DFT results

* HfO₂ [Pca2₁, No. 29], complex of O-site F and an O vacancy: PBE0 (3+/2+) charge transition level above the VBM 4.00 eV, (2+/+) charge transition level above the VBM 4.12 eV, (+/0) charge transition level above the VBM 5.48 eV, (0/-) charge transition level above the VBM 5.69 eV, (-/3-) charge transition level above the VBM 5.72 eV
* Li2Cu3Ag [R-3m]: r2SCAN magnetic moment 0.00 μB per atom
* BaPdBi [P6̄m2, No. 187]: r2SCAN+rVV10 per-atom electron population of the occupied Ba(5p) states 6.0, occupied Ba 5p band center relative to the Fermi level -13.42 eV, per-atom electron population of the occupied Pd(4d) states 9.5, occupied Pd 4d band center relative to the Fermi level -2.42 eV, per-atom electron population of the occupied Bi(6s) states 1.8, occupied Bi 6s band center relative to the Fermi level -10.51 eV
* Y₂CoF₈ [C2/m, No. 12]: r2SCAN+U C46 14.5 GPa
* Sc2AuAg3 [P4mm]: HSE06 average DOS within approximately ±0.4 eV of the Fermi level 0.287 states/eV per atom
* K₂Pu₃Cl₈ [C2/m, No. 12]: r2SCAN+rVV10 shifted to the HSE06 gap calculated blueshift of the absorption onset from the bandgap 0.19 eV, optical absorption edge at 10 μm⁻¹ (direct transitions only) 0.55 eV, coefficient of direct absorption for 589 nm light 5.7 per μm, ideal solar cell efficiency η (thickness L = 0.5 μm, direct absorption) 6.1 %
* Cs₄SnSiSe₆ [Cm, No. 8]: r2SCAN+rVV10 principal EFG component Vzz at the Sn site -12.3 ×10²¹ V/m², asymmetry parameter η of the Sn EFG tensor 0.83, principal EFG component Vzz at the Si site -3.31 ×10²¹ V/m², asymmetry parameter η of the Si EFG tensor 0.75
* Er₂(C₂O₄)(HPO₃)₂·4H₂O [P1̄, No. 2]: r2SCAN shifted to the HSE06 gap static index of refraction (electronic only) 1.60, electronic contribution to the dielectric constant 2.56, n(589 nm) 1.61, long-wavelength birefringence 0.104, optical birefringence at 589 nm 0.111, Vd 64
* V₃In [P6₃/mmc, No. 194]: HISS atomic volume 15.2 Å³/atom
* BaPtGaAl₂ [I4mm, No. 107]: r2SCAN Ba 5d partial density of states at the Fermi level per eV per Ba atom 0.44, Pt 5d partial density of states at the Fermi level per eV per Pt atom 0.21, Ga 4s partial density of states at the Fermi level per eV per Ga atom 0.032, Ga 4p partial density of states at the Fermi level per eV per Ga atom 0.40, Al 3p partial density of states at the Fermi level per eV per Al atom 0.34
* Ca₂CuO₃ [Immm, No. 71], 600 K: r2SCAN cubic force at classical thermal amplitudes (% of harmonic) 23, 4ph percentage of the scattering rate of heat-carrying modes 15, off-diagonal contribution to lattice thermal conductivity in percent 11
* Ni3Ge on c-BN(001): r2SCAN energy per unit interface area 4.08 J m-2
* Rb2KIrH6 [Fm-3m]: r2SCAN C11 50.5 GPa, C12 15.8 GPa, C44 17.0 GPa
* ScNi₂Ir [P4/mmm, No. 123]: r2SCAN CIE 1976 lightness 82, CIE 1976 a* coordinate -3, CIELAB b* 1, CIELAB chroma 3
* Li2OsO4 [P-1]: r2SCAN first-neighbor distance r(Os–O) 1.81 Å, first-neighbor distance r(Li–O) 1.92 Å
* BaMo₂O₄(PO₄)₂ [P2₁/c, No. 14], 600 K: r2SCAN κ_lat 1.4 W/mK, κL (isotopically pure) 1.4 W/mK, κ_lat (grain size 100 nm) 1.3 W/mK, lattice heat diffusivity 0.51 mm²/s, constant-volume volumetric heat capacity ρc_v 2.68 MJ/(m³ K), heat-capacity-weighted relative anharmonic linewidth (% of phonon frequency) 4.2